DFT results

[r2SCAN+rVV10] NaCl-type SnSe: cell volume V (Z = 4) = 214.2 Å³
[GGA-PBEsol] O6 Si1 Ti2 (C2, No. 5): cell volume V (18 atoms) = 303.0 Å³
[r2SCAN+U] Ca3 Fe2 O6 (I4/mmm, No. 139): cell volume V = 274.3 Å³, number of atoms in the cell = 22, volume per atom = 12.47 Å³
[GGA-PBE] Mn1 O3 Sn1 (R3c, No. 161) (remark: not the ground state): cell volume V (hexagonal axes, 30 atoms) = 366.8 Å³
[r²SCAN] Co5 W1 (Pm, No. 6): cell volume V (Z = 1) = 69.20 Å³, volume per atom = 11.53 Å³
[AM05] Ru1 Ta1 (P4/nmm, No. 129): cell volume V = 62.48 Å³, number of atoms in the cell = 4
[r2SCAN+SOC] In2GaAlAs3P (Cm): cell volume V (16 atoms) = 397.0 Å³
[r2SCAN+rVV10] P1 Pd1 S1 (Pbcn, No. 60): cell volume V = 434.6 Å³, number of formula units Z = 8
[r²SCAN] Fe1 Ge1 La1 O5 (C2/c, No. 15): cell volume V (Z = 4) = 406.1 Å³
[r2SCAN+rVV10] Br9 Ge2 Mg1 Rb3 (P3̄m1, No. 164): cell volume V (15 atoms) = 476.4 Å³, volume per atom = 31.76 Å³
[r²SCAN] Cr1 P2 V1 (Pmc2₁, No. 26): cell volume V = 113.0 Å³, number of formula units Z = 2
[r²SCAN] Ag2CuPuO6 (C2/m): cell volume V = 262.0 Å³, number of formula units Z = 2, volume per atom = 13.10 Å³
[r²SCAN] Ac2 Au1 O2 (I4/mmm, No. 139): cell volume V (Z = 2) = 235.5 Å³
[r²SCAN] Cr2 K1 O8 Sc1 (C2/m, No. 12): cell volume V (Z = 2) = 387.6 Å³, volume per atom = 16.15 Å³
[vdW-DF-cx] Bi1 In1 S2 Se1 (P2₁/m, No. 11): cell volume V = 259.6 Å³, number of atoms in the cell = 10
[GGA-PBE] Ge1 O6 Ti1 Zn2 (R3, No. 146): cell volume V (hexagonal axes) = 315.2 Å³, number of atoms in the cell = 30